Formula; Space group; Theory; Result
tetragonal CaSc2Pd3; P4/mmm; r²SCAN; "L* (CIELAB colour) 75; a* value 5; CIELAB b* 12; chroma in the CIE L*a*b* colour space 13"
tetragonal MoCoSi; P4/nmm; LDA; near-Fermi-level density of states (DOS, window half-width ≈ 0.2 eV) 0.644 states/eV per atom